Computed values

revPBE+D3 run on Ba4Cu3Ge20 clathrate finished: unit cell volume (54 atoms) = 1202 Å³
DFT (PBEsol) run on BaSrCaReS6 (#82) finished: unit cell volume (20 atoms) = 465.5 Å³, volume per atom = 23.28 Å³
PBE+U run on CsCr3F10 (#225) finished: unit cell volume = 1334 Å³, number of formula units Z = 8, volume per atom = 11.91 Å³
r2SCAN meta-GGA run on Sc2Ir4PtAlB2 (#127) finished: unit cell volume = 268.8 Å³, number of formula units Z = 2